Computed values

When the thallium yttrium chloride TlYCl6 (R-3) is calculated with r²SCAN+rVV10 shifted to the HSE06 gap, the onset of direct absorption at 1 per μm is 3.40 eV, the calculated onset above band gap is 0.14 eV, the onset of direct absorption at 10 per μm is 3.57 eV, the direct absorption at 589 nm is 0.00 per μm and the efficiency of an ideal solar cell 0.5 μm thick by direct absorption is 1.7 %.
We ran r²SCAN shifted to the HSE06 gap on ferroelectric NaNO2 and found that its onset of direct absorption at 1 per μm is 4.58 eV, its calculated onset above band gap is 0.19 eV, its onset of direct absorption at 10 per μm is 4.59 eV, its direct absorption at 589 nm is 0.00 per μm and its efficiency of an ideal solar cell 0.5 μm thick by direct absorption is 0.0 %.
When Gd3IO8 (Cmcm) is calculated with r²SCAN shifted to the HSE06 gap, the onset of direct absorption at 1 per μm is 4.66 eV, the calculated onset above band gap is 0.57 eV, the onset of direct absorption at 10 per μm is 5.54 eV, the direct absorption at 589 nm is 0.00 per μm and the efficiency of an ideal solar cell 0.5 μm thick by direct absorption is 0.0 %.
We ran r²SCAN+rVV10 shifted to the HSE06 gap on the gadolinium iodide GdI3 (R-3) and found that its onset of direct absorption at 1 per μm is 4.07 eV, its calculated onset above band gap is 0.41 eV, its onset of direct absorption at 10 per μm is 4.24 eV, its direct absorption at 589 nm is 0.00 per μm and its efficiency of an ideal solar cell 0.5 μm thick by direct absorption is 0.0 %.